Calculated properties

PdB (P-3m1) was studied in DFT (PBEsol), where its lowest optical phonon at the zone centre (negative if imaginary) equals 111.7 cm⁻¹, its mean linear thermal expansion coefficient at 300 K equals 7.345 10⁻⁶/K, its thermal expansion coefficient across the c axis at 300 K equals 8.286 10⁻⁶/K, its thermal expansion coefficient along the c axis at 300 K equals 5.463 10⁻⁶/K, its mean Grüneisen parameter at 300 K equals 1.498 and its heat capacity at constant pressure at 300 K equals 38.52 J/(mol K). Within PBEsol+DMFT, tetragonal Hf4MnFeIr2 (P4/nmm) (2/2 superlattice) is found to have an electronic heat capacity coefficient γ of 24.888 mJ/(mol K²). monoclinic NaCa5O6 (C2/m) was studied in DFT (r2SCAN), where its energy above hull equals 70 meV/atom, its cohesive energy equals 5.19 eV/atom, its states at Fermi level equals 0.63 per eV per atom, its unenhanced Sommerfeld coefficient equals 17.8 mJ/(mol K²) and its density equals 3.21 g/cm³. Within DFT (r2SCAN), Nb5VW2 (I4/mmm) is found to have an energy above hull of 54 meV/atom, a cohesive energy of 6.59 eV/atom, a states at Fermi level of 1.05 per eV per atom, an unenhanced Sommerfeld coefficient of 19.84 mJ/(mol K²), a density of 10.8 g/cm³ and a formation energy with spin-orbit coupling of 0.015 eV/atom. tetragonal TaRhAl5 (P4/mmm) was studied in PBEsol+DMFT, where its electronic heat capacity coefficient γ equals 6.461 mJ/(mol K²). Within r²SCAN+rVV10, monoclinic Cu2GeTe2 (C2/c) is found to have an energy above hull of 133 meV/atom, a cohesive energy of 3.43 eV/atom, a states at Fermi level of 0.014 per eV per atom, an unenhanced Sommerfeld coefficient of 0.15 mJ/(mol K²), a density of 6.36 g/cm³ and a formation energy with spin-orbit coupling of 0.046 eV/atom. orthorhombic CoRhAs2 (Pmn2_1) was studied in PBEsol+DMFT, where its electronic heat capacity coefficient γ equals 6.800 mJ/(mol K²). WNi4 (I4/mmm) (on the lattice of WRh4) was studied in PBEsol+DMFT, where its electronic heat capacity coefficient γ equals 41.770 mJ/(mol K²). Within DFT (r2SCAN), orthorhombic BaDy2O4 (Pnma) is found to have an isochoric heat capacity (50 K) of 32.9 J/(mol K), an isochoric heat capacity (100 K) of 75.6 J/(mol K), an isochoric heat capacity (200 K) of 127.4 J/(mol K), an isochoric heat capacity (298 K) of 149.1 J/(mol K), an isochoric heat capacity (600 K) of 167.3 J/(mol K) and an isochoric heat capacity (1000 K) of 172.2 J/(mol K). tetragonal Rh3Ir5 (I-4m2) was studied in PBEsol+DMFT, where its electronic heat capacity coefficient γ equals 20.136 mJ/(mol K²). monoclinic Na3Pa2NpSe6 (C2/m) was studied in r²SCAN+rVV10, where its energy above hull equals 20 meV/atom, its cohesive energy equals 4.76 eV/atom, its states at Fermi level equals 0.32 per eV per atom, its unenhanced Sommerfeld coefficient equals 9.0 mJ/(mol K²), its density equals 6.67 g/cm³ and its formation energy with spin-orbit coupling equals -1.556 eV/atom. orthorhombic Sb3Te (Cmcm) was studied in r²SCAN+rVV10, where its energy above hull equals 93 meV/atom, its cohesive energy equals 2.68 eV/atom, its states at Fermi level equals 0.48 per eV per atom, its unenhanced Sommerfeld coefficient equals 4.48 mJ/(mol K²), its density equals 6.68 g/cm³ and its formation energy with spin-orbit coupling equals 0.036 eV/atom. tetragonal Sr4O3 (P4/nmm) was studied in PET-MAD, harmonic, at constant volume, on a structure that the potential relaxed and DFT didn't, where its harmonic heat capacity at 298 K by a learned potential equals 159.6 J/(mol K). Within r²SCAN+rVV10, monoclinic Li3PuBr8 (C2/m) is found to have an energy above hull of 93 meV/atom, a cohesive energy of 3.15 eV/atom, a states at Fermi level of 0.46 per eV per atom, an unenhanced Sommerfeld coefficient of 13.0 mJ/(mol K²), a density of 4.60 g/cm³ and a formation energy with spin-orbit coupling of -1.451 eV/atom. amorphous Al82Zr18 oxide was studied in r²SCAN+rVV10 (remark: a learned potential made the glass), where its vibrational entropy at 300 K equals 1.67 k_B per atom and its zero-point energy equals 86.7 meV/atom. NbGeO4 (Cmmm) (+2% biaxial strain in the (001) plane, other dimensions held) was studied in PBEsol+DMFT, where its electronic heat capacity coefficient γ equals 5.184 mJ/(mol K²). ScMg2Ni (Cmcm) was studied in DFT (r2SCAN), where its energy above hull equals 66 meV/atom, its cohesive energy equals 3.20 eV/atom, its states at Fermi level equals 0.69 per eV per atom, its unenhanced Sommerfeld coefficient equals 6.48 mJ/(mol K²) and its density equals 3.33 g/cm³. rhombohedral Pd3Te2 (R32) was studied in PBEsol+DMFT, where its electronic heat capacity coefficient γ equals 3.980 mJ/(mol K²). hexagonal MnPtGa (P6_3/mmc) was studied in DFT (r2SCAN), where its vibrational entropy (50 K) equals 15.0 J/(mol K), its vibrational entropy (100 K) equals 42.9 J/(mol K), its vibrational entropy (200 K) equals 85.2 J/(mol K), its vibrational entropy (298 K) equals 113.1 J/(mol K), its vibrational entropy (600 K) equals 164.1 J/(mol K) and its vibrational entropy (1000 K) equals 201.9 J/(mol K). Within DFT (r2SCAN), monoclinic Cu2Au7Ga2 (C2/m) is found to have an energy above hull of 85 meV/atom, a cohesive energy of 3.43 eV/atom, a states at Fermi level of 0.32 per eV per atom, an unenhanced Sommerfeld coefficient of 8.4 mJ/(mol K²), a density of 14.84 g/cm³ and a formation energy with spin-orbit coupling of -0.028 eV/atom. Within DFT (r2SCAN), orthorhombic PaFeSi (Cmcm) is found to have an energy above hull of 0.0 meV/atom, a cohesive energy of 5.71 eV/atom, a states at Fermi level of 0.66 per eV per atom, an unenhanced Sommerfeld coefficient of 4.68 mJ/(mol K²), a density of 10.14 g/cm³ and a formation energy with spin-orbit coupling of -0.487 eV/atom. Within PBEsol+DMFT, rhombohedral MgTi2C (R-3m) is found to have an electronic heat capacity coefficient γ of 6.648 mJ/(mol K²). Within DFT (r2SCAN), LiSrC3O3N3 (C2/c) is found to have an isochoric heat capacity (50 K) of 25 J/(mol K), an isochoric heat capacity (100 K) of 64 J/(mol K), an isochoric heat capacity (200 K) of 114 J/(mol K), an isochoric heat capacity (298 K) of 151 J/(mol K), an isochoric heat capacity (600 K) of 216 J/(mol K) and an isochoric heat capacity (1000 K) of 248 J/(mol K). Within DFT (r2SCAN), Y11Mg9Co4 (Cmmm) is found to have an energy above hull of 19 meV/atom, a cohesive energy of 3.42 eV/atom, a states at Fermi level of 0.66 per eV per atom, an unenhanced Sommerfeld coefficient of 37.0 mJ/(mol K²) and a density of 3.99 g/cm³. monoclinic Hf5Co4 (C2/m) was studied in DFT (r2SCAN), where its energy above hull equals 176 meV/atom, its cohesive energy equals 5.83 eV/atom, its states at Fermi level equals 0.76 per eV per atom, its unenhanced Sommerfeld coefficient equals 16.20 mJ/(mol K²), its density equals 12.6 g/cm³ and its formation energy with spin-orbit coupling equals -0.201 eV/atom. Within DFT (r2SCAN), orthorhombic ScCo2Zn10 (Cmcm) is found to have an energy above hull of 33 meV/atom, a cohesive energy of 2.31 eV/atom, a states at Fermi level of 0.52 per eV per atom, an unenhanced Sommerfeld coefficient of 16.0 mJ/(mol K²) and a density of 7.40 g/cm³. monoclinic Ni4CuAgAl6 (C2/m) was studied in PBEsol+DMFT, where its electronic heat capacity coefficient γ equals 8.50 mJ/(mol K²). Within DFT (r2SCAN), Ba3Rh2ZrO9 (P63/mmc) is found to have a vibrational entropy (50 K) of 30 J/(mol K), a vibrational entropy (100 K) of 102 J/(mol K), a vibrational entropy (200 K) of 242 J/(mol K), a vibrational entropy (298 K) of 354 J/(mol K), a vibrational entropy (600 K) of 586 J/(mol K) and a vibrational entropy (1000 K) of 771 J/(mol K). Within PBEsol+DMFT at 600 K with a fixed double counting, paramagnetic, Fe2P-type dipalladium silicide is found to have a paramagnet's gap by DMFT of 0.0 eV, a mass enhancement by DMFT of 1.02, an electronic heat capacity coefficient γ by DMFT, per formula unit of 1.3 mJ/(mol K²), a largest instantaneous local moment along one axis by DMFT of 0.73 μB and a paramagnet's largest lasting local moment along one axis by DMFT of 0.00 μB. In experiments on Pd2Si (P-62m), the band gap is 0 eV (a metal, no gap) and the Sommerfeld coefficient is 1.659 mJ/(mol K²) (low-temperature specific heat). Within r²SCAN+rVV10, RbDyZnTe3 (Cmcm) is found to have an isochoric heat capacity (50 K) of 83.4 J/(mol K), an isochoric heat capacity (100 K) of 124.8 J/(mol K), an isochoric heat capacity (200 K) of 142.8 J/(mol K), an isochoric heat capacity (298 K) of 146.4 J/(mol K), an isochoric heat capacity (600 K) of 148.8 J/(mol K) and an isochoric heat capacity (1000 K) of 149.4 J/(mol K). Within PBEsol+DMFT, tetragonal Hf3Nb2C3N2 (I4/mmm) is found to have an electronic heat capacity coefficient γ of 8.02 mJ/(mol K²). Within DFT (r2SCAN), cubic Rb2AgHgF6 (Fm-3m) is found to have an energy above hull of 24 meV/atom, a cohesive energy of 3.11 eV/atom, a states at Fermi level of 0.22 per eV per atom, an unenhanced Sommerfeld coefficient of 5.3 mJ/(mol K²), a density of 5.60 g/cm³ and a formation energy with spin-orbit coupling of -2.094 eV/atom.